Simulation summary

RbGdSe2O8 [C2/m] was studied in DFT-r2SCAN, where its calculated least direct gap equals 4.81 eV.
Within MACE-MPA-0 (machine-learned potential), Cu6TaVTe8 [P-4m2] (+1% biaxial strain in the (110) plane) is found to have an energy relative to the unstrained cell of 0.995 meV/atom and a mean in-plane stress, positive in tension of 0.585 GPa.
Within r2SCAN+rVV10 shifted to the HSE06 gap, GeTeBr [C2/m] is found to have a calculated onset above band gap of 0.38 eV, an onset of direct absorption at 10 per μm of 1.76 eV and an efficiency of an ideal solar cell 0.5 μm thick by direct absorption of 21.0 %.
CmTeCl [P4/nmm] was studied in DFT-HSE06, where its calculated least direct gap equals 0.78 eV.
Within DFT-HSE06, a Na-on-Hf substitution in melt-quenched amorphous HfO2 (remark: this method missed its lab check; a learned potential made the glass) is found to have a standard deviation over sites of the vertical level above valence band (charge -2 to -3) of 0.34 eV.
Within DD-r2SCANH with spin-orbit coupling, SnCdAg2Se4 [I-4] is found to have a calculated band gap of 0.88 eV.
Within r2SCAN with HSE06 band edges, the crystalline V–amorphous ZrO2 interface, with 7 O/nm² at the interface (remark: a learned potential made the glass; doubtful) is found to have a hole barrier of 4.231 eV.
CoCa2SbO6 [P21/c] was studied in r2SCAN+U, where its sizes of spin moments (with spin-orbit coupling, Co) equals 3.03 μB.
Within DFT-HSE06, Sr3(BO3)2 [R-3c] is found to have a calculated least direct gap of 6.32 eV and a calculated band gap with spin-orbit coupling of 6.29 eV.
Within DFT-r2SCAN, Ni4Ti3Sc [R-3m] is found to have a states at the Fermi level of 0.70 per eV per atom.
Within DFT-PBEsol, Rh6ZrSc [P4/mmm] is found to have a density of states within about 0.2 eV of the Fermi level of 0.948 states/eV per atom, a shear modulus (Hill average) of 110.5 GPa, a Young's modulus (Hill average) of 284.9 GPa, an elastic constant C11 of 398.7 GPa, an elastic constant C12 of 97.53 GPa and an elastic constant C13 of 178.3 GPa.
A N-on-Se substitution in ZnMgTeSe [R3m] was studied in DD-RSH-CAM, where its transition level above valence band (0/-1) equals 0.11 eV and its transition level below conduction band (0/-1) equals 3.01 eV.
The (10-12) surface of FeCo5Ge3 [P63/mcm] was studied in DFT-r2SCAN, where its surface energy equals 1.54 J/m².
Within DFT-r2SCAN, GaZnCuBa [R3m] is found to have a width of hyperbolic range of 0.00 eV and a mean interband ε2 from 800 to 2500 nm of 28.
InGa5N6 [P2/m] was studied in PET-MAD-S 1.6 (machine-learned potential), where its volume equals 9.9 Å³ per atom.
Within DFT-r2SCAN, Zn24Mg5 [I-43m] is found to have a mean Bader charge (Mg) of 1.59 e and a mean Bader charge (Zn) of -0.33 e.